First-principles data

With HISS+SOC, we obtain for orthorhombic IrV a density of states within about 0.2 eV of the Fermi level of 0.100 states/eV per atom. With DFT-PBEsol, we obtain for orthorhombic CdPdMnTi in Pmmm (+1.5% (010) biaxial strain) (remark: doubtful) a density of states within about 0.2 eV of the Fermi level of 0.824 states/eV per atom, a mean Fermi velocity of 2.769 10⁵ m/s, a spin polarisation near the Fermi level of -49.81 %, a largest spin moment on one atom of 2.540 μB, an energy relative to the unstrained cell of 2.611 meV/atom and a mean in-plane stress, positive in tension of 1.926 GPa. Calculations on rhombohedral ZnNiAgSr in R3m with DFT-r2SCAN yield a density of states within about 0.2 eV of the Fermi level of 0.497 states/eV per atom, a mean Fermi velocity of 5.104 10⁵ m/s, a Drude plasma energy (mean over directions) of 4.287 eV, a Drude plasma energy (in the basal plane) of 4.989 eV, a Drude plasma energy (along c) of 2.314 eV and a resistivity times mean free path, ρλ (mean over directions) of 15.92 10⁻¹⁶ Ω m². With AM05, we obtain for the (11-20) surface of SrLaPt2As2 in P-3m1 (8.6 Å film) a density of states within about 0.2 eV of the Fermi level of 0.797 states/eV per atom.